Simulation summary

## O-form P2O5, at 600 K
r2SCAN results
median speed (heat carriers along the best direction): 2.4 km/s

## Cu2HgIn2S5 [Cm], at 300 K
r2SCAN results
median speed (heat carriers along the worst direction): 1.6 km/s
median lifetime (heat carriers along the worst direction): 23 ps

## HgI2-type ZnCl2, at 300 K
r2SCAN+rVV10 results
median speed (heat carriers along the worst direction): 1.2 km/s
median lifetime (heat carriers along the worst direction): 14 ps

## ordered InSe0.75S0.25 [No. 186], at 600 K
r2SCAN+rVV10 results
median speed (heat carriers along the best direction): 1.4 km/s
median lifetime (heat carriers along the best direction): 17 ps

## TmCsSiS4 [No. 19], at 600 K
r2SCAN+rVV10 results
median speed (heat carriers along the best direction): 1.2 km/s
median lifetime (heat carriers along the best direction): 3.2 ps

## AsP3 [No. 8], at 300 K
r2SCAN+rVV10 results
median speed (heat carriers along the worst direction): 1.1 km/s
median lifetime (heat carriers along the worst direction): 31 ps

## Hf5Si3 [No. 193], at 600 K
r2SCAN results
median speed (heat carriers along the worst direction): 1.9 km/s
median lifetime (heat carriers along the worst direction): 29 ps

## Pt2GeO6 [C2/m], at 600 K
r2SCAN+rVV10 results
median speed (heat carriers along the best direction): 3.1 km/s
median lifetime (heat carriers along the best direction): 11 ps

## Zr2MgK2Se6 [No. 12], at 300 K
r2SCAN+rVV10 results
median speed (heat carriers along the best direction): 1.8 km/s
median lifetime (heat carriers along the best direction): 6.4 ps

## AlIn4AgSe8 [No. 111], at 300 K
r2SCAN+rVV10 results
median speed (heat carriers along the best direction): 1.0 km/s
median lifetime (heat carriers along the best direction): 12 ps

## Cr2MnO8 [No. 147], at 300 K
r2SCAN+U+rVV10 results
median speed (heat carriers along the worst direction): 1.5 km/s
median lifetime (heat carriers along the worst direction): 18 ps

## ordered MoTe0.5Se1.5 [No. 187], at 300 K
r2SCAN+rVV10 results
median speed (heat carriers along the best direction): 2.2 km/s
median lifetime (heat carriers along the best direction): 30 ps

## Mo3WSe2S6 [No. 187], at 300 K
r2SCAN+rVV10 results
median speed (heat carriers along the best direction): 2.7 km/s
median lifetime (heat carriers along the best direction): 46 ps

## 2H-SnS2, at 300 K
r2SCAN+rVV10 results
median speed (heat carriers along the worst direction): 1.5 km/s
median lifetime (heat carriers along the worst direction): 80 ps

## InSiTe3 [No. 12], at 300 K
r2SCAN+rVV10 results
median speed (heat carriers along the worst direction): 1.4 km/s
median lifetime (heat carriers along the worst direction): 83 ps

## HfY2O5 [No. 62], at 300 K
r2SCAN results
median speed (heat carriers along the best direction): 2.3 km/s
median lifetime (heat carriers along the best direction): 8.3 ps